DFT results

Formula	Symmetry	Theory	Energy above the convex hull [meV/atom]	Atomisation energy per atom [eV/atom]	Electronic DOS g(E<sub>F</sub>) [per eV per atom]	Unrenormalised electronic heat capacity coefficient [mJ/(mol K²)]	ρ<sub>calc</sub> [g cm⁻³]	DFT+SOC formation energy [eV/atom]
Hf4AuC3	P63/mmc	r²SCAN	9	7.42	0.46	8.64	13.6	-0.965
orthorhombic Ge<sub>6</sub>TaTi<sub>2</sub>	C222, no. 21	r²SCAN	47	4.85	0.31	6.57	8.31	-0.336